Q: What does r2SCAN + SOC give for Mg2Sn2As3P [C2]?
A: The intrinsic electrical conductivity divided by the relaxation time at 600 K is 4e-05 ×10¹⁸ per Ω m s and the intrinsic electrical conductivity divided by the relaxation time at 900 K is 0.0034 ×10¹⁸ per Ω m s.

Q: What does HSE06 + SOC give for Ti2La2O5S2 [I4/mmm, #139]?
A: The relaxation-time-normalized electrical conductivity of the undoped crystal parallel to the a axis at 900 K is 5.2e-05 ×10¹⁸ per Ω m s.